Within r²SCAN+rVV10, ZnGeBiAs (space group R3m) is found to have a total magnetic moment of 0.00 μB per formula unit.